Computed values

Formula  Space group  Method  Energy relative to the P-6m2 order with 0% unlike pairs [meV/atom]
WMoS4  Pmmn  r2SCAN+D3(BJ)  -2.506